{"formula": "hexagonal Mg₂BN₂Cl", "sg": "P6₃/mmc, no. 194", "xc": "DFT-HSE06", "cell volume V [Å³]": 161.4, "number of formula units Z": 2}
{"formula": "trigonal LuH₃", "sg": "P3̄c1, no. 165", "xc": "DFT-r2SCAN", "unit-cell volume [Å³]": 205.9, "number of formula units Z": 6}
{"formula": "tetragonal Y₄InZn", "sg": "P4/mmm, no. 123", "xc": "DFT-HSE06", "cell volume (Z = 1) [Å³]": 168.3, "volume per atom [Å³]": 28.05}
{"formula": "BeMg3S4", "sg": "P-43m", "xc": "PET-OMat-S+D3(BJ) (machine-learned potential)", "unit-cell volume [Å³]": 159.4, "number of atoms in the cell": 8}
{"formula": "monoclinic PBiO₅", "sg": "C2/c, no. 15", "xc": "DFT-r2SCAN", "volume of the unit cell (28 atoms) [Å³]": 383.9, "volume per atom [Å³]": 13.71}
{"formula": "Mg3Pt4Zn", "sg": "P4/mmm", "xc": "DFT-r2SCAN", "unit-cell volume [Å³]": 120.6, "number of atoms in the cell": 8}
{"formula": "La2Pt6CuB", "sg": "R-3m", "xc": "DFT-r2SCAN", "cell volume V (hexagonal axes) [Å³]": 548.4, "number of formula units Z": 3, "volume per atom [Å³]": 18.28}
{"formula": "LuCuS2", "sg": "Pnma", "xc": "DFT-r2SCAN", "unit cell volume (Z = 4) [Å³]": 315.0}
{"formula": "hexagonal Ba₄GaGe₇", "sg": "P6̄m2, no. 187", "xc": "MACE-MPA-0 (machine-learned potential)", "unit cell volume [Å³]": 350.5, "number of atoms in the cell": 12}
{"formula": "HfSc2Zn3", "sg": "P4/mmm", "xc": "HSEsol", "cell volume V (Z = 1) [Å³]": 107.7, "volume per atom [Å³]": 17.95}
{"formula": "LiTaO3", "sg": "Cmcm", "xc": "optB88-vdW", "unit cell volume [Å³]": 282.9, "number of formula units Z": 4, "volume per atom [Å³]": 14.15}
{"formula": "tetragonal Ga₄SiSb₂Se", "sg": "I4̄2m, no. 121", "xc": "r2SCAN+rVV10", "cell volume (16 atoms) [Å³]": 410.9}
{"formula": "O3-type NaCoO₂", "xc": "revPBE", "conventional cell volume (hexagonal axes) [Å³]": 119.1, "number of atoms in the cell": 12}
{"formula": "monoclinic ScCI", "sg": "C2/m, no. 12", "xc": "r2SCAN+rVV10", "unit-cell volume [Å³]": 257.8, "number of formula units Z": 4}
{"formula": "trigonal Sn₂MoS₂Se₄", "sg": "P3m1, no. 156", "xc": "vdW-DF2", "unit cell volume [Å³]": 237.6, "number of formula units Z": 1}
{"formula": "RaAcS2", "sg": "Fd-3m", "xc": "DFT-r2SCAN", "cell volume V [Å³]": 2029, "number of atoms in the cell": 64}
{"formula": "trigonal Mg₄Sb₂O₉", "sg": "P3̄c1, no. 165", "xc": "DFT-r2SCAN", "unit cell volume [Å³]": 323.1, "number of formula units Z": 2}
{"formula": "tetragonal Sc₂BiO₂", "sg": "I4/mmm, no. 139", "xc": "DFT-HSE06", "unit cell volume [Å³]": 170.6, "number of atoms in the cell": 10, "volume per atom [Å³]": 17.06}
{"formula": "rhombohedral ZnMnTi₂O₆", "sg": "R3, no. 146", "xc": "r2SCAN+U", "unit-cell volume (hexagonal axes, 30 atoms) [Å³]": 318.9}
{"formula": "Ba3NAs", "sg": "P63/mmc", "xc": "rev-vdW-DF2", "volume of the conventional unit cell (Z = 2) [Å³]": 314.6, "volume per atom [Å³]": 31.46}
{"formula": "orthorhombic SmCr₂Mn₅C₂", "sg": "Cmmm, no. 65", "xc": "DFT-PBE", "unit cell volume [Å³]": 454.0, "number of formula units Z": 4}
{"formula": "monoclinic Bi₂ZnO₄", "sg": "C2/m, no. 12", "xc": "DFT-r2SCAN", "unit-cell volume [Å³]": 210.8, "number of formula units Z": 2}
{"formula": "tetragonal Ca₂LaGeP", "sg": "P4mm, no. 99", "xc": "WC", "volume of the conventional unit cell (Z = 1) [Å³]": 157.9, "volume per atom [Å³]": 31.58}
{"formula": "tetragonal LiMnCrF₆", "sg": "P4₂nm, no. 102", "xc": "DFT-HSE06", "unit-cell volume (Z = 2) [Å³]": 208.4}